NiPdZn2 (P4/mmm) / HISS / lowest optical phonon at the zone centre (negative if imaginary) 122.0 cm⁻¹
AlAs3BiIn3 (R3m) / PET-MAD-S 1.6 (machine-learned potential) (remark: metallic, and in good metals electrons carry most of the heat; the lattice part leaves out scattering by electrons, so may be too high) / lowest optical phonon at the zone centre (negative if imaginary) 28.64 cm⁻¹ / mean lattice thermal conductivity at 300 K 5.727 W/(m K) / lattice thermal conductivity across the c axis at 300 K 6.975 W/(m K) / mean lattice thermal conductivity at 300 K with a single isotope of each element 5.731 W/(m K)